First-principles data

At the PBE0 level, cubic CeIn3 (#221) (remark: in its own antiferromagnetic order) shows a net moment of 0.00 μB per formula unit.

According to BEEF-vdW, hexagonal YPdPb (#189) has a net moment of 0.00 μB per formula unit.

At the r²SCAN+U level, tetragonal Ba2CuUO6 (#87) shows a net moment of 0.00 μB per formula unit.

According to DFT-PBEsol, Cu3Au-type MnZn3 (remark: not the ground state) has a net moment of 2.57 μB per formula unit.